r2SCAN predicts that Al5Cu6Y (Fddd, no. 70) has a width of the hyperbolic frequency range of 0.00 eV and an absorptive part ε2 of the interband dielectric function averaged from 800 to 2500 nm of 45.